When Ti5WCo4 (P4/mmm) is calculated with EAM (force field), the cell volume (10 atoms) is 147.8 Å³ and the volume per atom is 14.78 Å³.